Ga1 Mn2 Nb1 (space group P4/mmm) by r²SCAN => mean interband ε2 from 800 to 2500 nm 27
ordered YbIn1.5Ga0.5 (space group P3m1) by r²SCAN => mean interband ε2 from 800 to 2500 nm 25
Sc3Zr (space group P63/mmc) by r²SCAN => mean interband ε2 from 800 to 2500 nm 29
As1 C2 Sc4 Sn1 (space group P-6m2) by r²SCAN => mean interband ε2 from 800 to 2500 nm 8.7
Al2 Au9 Ca1 (space group I4_1/amd) by r²SCAN => mean interband ε2 from 800 to 2500 nm 58
Co1 Ga2 Sc6 (space group P-62m) by r²SCAN => mean interband ε2 from 800 to 2500 nm 26
P2 Sb1 Te3 Y6 (space group C2/m) by r²SCAN+rVV10 => mean interband ε2 from 800 to 2500 nm 14
B3 Be1 Mo4 (space group Pmm2) by r²SCAN => mean interband ε2 from 800 to 2500 nm 37
La2Pt2Ag3 (space group C2/m) by r²SCAN => mean interband ε2 from 800 to 2500 nm 31
ordered Mg0.8Zn0.2Pd3 (space group P4/mmm) by r²SCAN => mean interband ε2 from 800 to 2500 nm 34
La2 Mg1 Rh4 Sb3 (space group P-4m2) by r²SCAN => mean interband ε2 from 800 to 2500 nm 31
HfAg2Zn9 (space group R-3m) by r²SCAN => mean interband ε2 from 800 to 2500 nm 36